Calculated properties

Ge2TeSe2 [Cc, no. 9] by HSE06, on the structure from r2SCAN+rVV10, of the electrons alone, at long wavelengths → optical birefringence from the HSE06 hybrid functional 0.529, HSE06 refractive index 2.556